orthorhombic Y3NbO7 (C2221) / r2SCAN meta-GGA / elastic shear modulus: 83.0 GPa / tensile modulus: 209 GPa / Poisson ratio (ν): 0.26 / crystallographic density Dx: 5.35 g/cm³ / inverse volume compressibility: 141 GPa / universal anisotropy index A^U: 0.35; vs lab value: Y3NbO7 (Fm-3m): Young's modulus = 236 GPa
CaIn2Ge (P4/mmm) / r2SCAN meta-GGA / elastic shear modulus: 23.3 GPa / tensile modulus: 60.5 GPa / Poisson ratio (ν): 0.30 / crystallographic density Dx: 5.96 g/cm³ / inverse volume compressibility: 49.6 GPa / universal anisotropy index A^U: 0.07
CaZr3N4 (I4/mmm) / r2SCAN+rVV10 / elastic shear modulus: 167 GPa / tensile modulus: 404 GPa
tetragonal Pd9Zn2In (P4/mmm) / r2SCAN meta-GGA / elastic shear modulus: 32.3 GPa / tensile modulus: 91.1 GPa / Poisson ratio (ν): 0.41 / crystallographic density Dx: 11.1 g/cm³ / inverse volume compressibility: 167 GPa / universal anisotropy index A^U: 3.9
tetragonal Ba3Sc2O7 (I4/mmm) / r2SCAN meta-GGA / elastic shear modulus: 46 GPa / tensile modulus: 121 GPa
cubic TlBa2SbO6 (Fm-3m) / r2SCAN meta-GGA / elastic shear modulus: 66.1 GPa / tensile modulus: 170 GPa / Poisson ratio (ν): 0.29 / crystallographic density Dx: 7.75 g/cm³ / inverse volume compressibility: 134 GPa / universal anisotropy index A^U: 0.01
cubic Li2PtH6 (Fm-3m) / r2SCAN meta-GGA / elastic shear modulus: 25.4 GPa / tensile modulus: 60.7 GPa / Poisson ratio (ν): 0.19 / crystallographic density Dx: 4.77 g/cm³ / inverse volume compressibility: 33.1 GPa / universal anisotropy index A^U: 0.05
hexagonal Mn2SeS (P-6m2) / r2SCAN meta-GGA / elastic shear modulus: 35 GPa / tensile modulus: 91 GPa
orthorhombic SrLaAl (Cmcm) / r2SCAN meta-GGA / elastic shear modulus: 16.2 GPa / tensile modulus: 39.4 GPa / Poisson ratio (ν): 0.22 / crystallographic density Dx: 3.61 g/cm³ / inverse volume compressibility: 22.2 GPa / universal anisotropy index A^U: 0.55
HfZrTiNi2Pd2As4 (Pm) / r2SCAN meta-GGA / elastic shear modulus: 63.2 GPa / tensile modulus: 165 GPa / Poisson ratio (ν): 0.31 / crystallographic density Dx: 8.70 g/cm³ / inverse volume compressibility: 141 GPa / universal anisotropy index A^U: 0.20
orthorhombic Sr6Ga5 (Immm) / r2SCAN meta-GGA / elastic shear modulus: 17.5 GPa / tensile modulus: 43.3 GPa / Poisson ratio (ν): 0.24 / crystallographic density Dx: 4.12 g/cm³ / inverse volume compressibility: 27.4 GPa
rhombohedral Sc3MgAu4 (R-3m) / r2SCAN meta-GGA / elastic shear modulus: 40.9 GPa / tensile modulus: 109 GPa / Poisson ratio (ν): 0.33 / crystallographic density Dx: 10.4 g/cm³ / inverse volume compressibility: 106 GPa / universal anisotropy index A^U: 0.32
α-Zr / r2SCAN meta-GGA / elastic shear modulus: 41.1 GPa / tensile modulus: 108 GPa / Poisson ratio (ν): 0.31 / crystallographic density Dx: 6.45 g/cm³ / inverse volume compressibility: 95.3 GPa / universal anisotropy index A^U: 0.14; vs lab value: shear modulus = 36 GPa (hcp, polycrystal, commercially pure grade 702, may contain Hf), Young's modulus = 90 GPa, Poisson's ratio = 0.34 (298 K), density = 6570 kg/m³ (300 K), bulk modulus = 94.9 GPa (298 K)
monoclinic NiAu2GeO4 (P2/m) / r2SCAN+U / elastic shear modulus: 60 GPa / tensile modulus: 162 GPa
orthorhombic BaAg2Nb2O7 (Imm2) / r2SCAN meta-GGA / elastic shear modulus: 46.6 GPa / tensile modulus: 124 GPa / Poisson ratio (ν): 0.33 / crystallographic density Dx: 6.23 g/cm³ / inverse volume compressibility: 114 GPa / universal anisotropy index A^U: 1.0
orthorhombic Y2NiIrAl4 (Amm2) / r2SCAN meta-GGA / elastic shear modulus: 56.8 GPa / tensile modulus: 143 GPa / Poisson ratio (ν): 0.26 / crystallographic density Dx: 6.06 g/cm³ / inverse volume compressibility: 98.8 GPa / universal anisotropy index A^U: 0.60